{"compound": "Ru0.75Ag0.25", "space_group": "#194", "system": "randomly mixed alloy", "method": "r²SCAN", "volume [Å³ per atom]": 14.3}
{"compound": "PtNiZr2", "space_group": "#26", "method": "MACE-MPA-0 (machine-learned potential)", "energy of formation [eV per atom]": -0.75}
{"compound": "Pb2(AsF6)(HF2)F2", "space_group": "P-1", "method": "r²SCAN+rVV10", "mean Bader basin volume (Pb) [Å³]": 21.0, "mean Bader basin volume (As) [Å³]": 5.0, "mean Bader basin volume (H) [Å³]": 0.8, "mean Bader basin volume (F) [Å³]": 13.7}
{"compound": "Hf4WMn5", "space_group": "P4/mmm", "method": "PET-OMat-S (machine-learned potential)", "energy of formation [eV per atom]": -0.15}
{"compound": "CuInS2(101) [I-42d]/InGaAs2(100) [P-4m2] [zincblende (110)] interface", "method": "r²SCAN+rVV10", "work of separation [J/m²]": 0.91, "shortest distance across [Å]": 2.53, "interface dipole [eV]": 0.62}
{"compound": "ScHfN", "space_group": "P-6m2", "method": "r²SCAN, for the best-conducting or the mean polarisation", "remark": "above a zero of ε1 at 0.31 eV that is too damped to count", "energy of the lowest plasmon for the best-conducting or the mean polarisation [eV]": 6.83}
{"compound": "V2Zn4O9", "space_group": "#4", "system": "indium-on-vanadium substitution (In_V)", "method": "the study of a defect (r²SCAN, along one configuration coordinate)", "width of the defect's emission band at half its height, at 300 K [eV]": 0.56, "defect's Huang-Rhys factor": 16.5}
{"compound": "Al2GaAs2Sb", "space_group": "#119", "system": "+0.75% uniaxial deformation along [100]", "method": "GGA-PBEsol", "volume [Å³ per atom]": 25.0}
{"compound": "Cs2CuVSe4", "space_group": "Fddd", "method": "r²SCAN+rVV10", "mean Bader charge (Cs) [e]": 0.80, "mean Bader charge (Cu) [e]": 0.39, "mean Bader charge (V) [e]": 1.42, "mean Bader charge (Se) [e]": -0.85}
{"compound": "filled skutterudite Os4ThAs12", "method": "r²SCAN+SOC", "remark": "The undoped crystal's own electrons and holes change the coefficient by 10 μV/K or more up to 10¹⁸ per cm³ at 600 K and up to 10¹⁹ at 900 K, and the second set's often at heavier doping and lower temperature too. Those values hang on the gap, and on giving electrons and holes the same relaxation time. r2SCAN usually makes a gap too narrow. HSE06 gives these bands a gap of 0.65 eV", "undoped Seebeck coefficient with scattering by density of states (300 K) [μV/K]": 862, "undoped Seebeck coefficient with scattering by density of states (600 K) [μV/K]": 424, "undoped Seebeck coefficient with scattering by density of states (900 K) [μV/K]": 282}
{"compound": "InCaSr2O", "space_group": "#123", "method": "r²SCAN+rVV10", "colour CIELAB (L*)": 65, "colour CIELAB (a*)": -2, "colour CIELAB (b*)": -3, "colour CIELAB (C*)": 3}
{"compound": "Pd3B", "space_group": "P6322", "method": "r²SCAN", "energy of formation [eV per atom]": -0.25}
{"compound": "Zn4SeSTe2", "space_group": "#40", "method": "PET-OMat-S (machine-learned potential)", "shear modulus (Hill average) [GPa]": 24.34, "Young's modulus (Hill average) [GPa]": 62.99, "highest zone-centre vibration of the computed cell [cm⁻¹]": 279.2, "energy relative to the I-4 order [meV/atom]": 6.736, "Poisson's ratio (Hill average)": 0.294, "longitudinal speed of sound in a polycrystal [km/s]": 4.042}
{"compound": "CuZr2", "space_group": "#12", "method": "r²SCAN", "field gradient Vzz (Cu) [×10²¹ V/m²]": 5.57, "field gradient's asymmetry (Cu)": 0.34, "quadrupole coupling size (Cu) [MHz]": 29.6, "highest NQR line (Cu) [MHz]": 15.1}
{"compound": "Al5AgTe8", "space_group": "#5", "method": "r²SCAN+rVV10", "bulk modulus [GPa]": 35}
{"compound": "PdSO4", "space_group": "#15", "method": "GW (G0W0@r²SCAN)", "calculated least direct gap [eV]": 3.41, "quasiparticle weight at valence top": 0.71, "quasiparticle weight at conduction bottom": 0.72, "calculated band gap with spin-orbit coupling [eV]": 3.39, "calculated least direct gap with spin-orbit coupling [eV]": 3.39}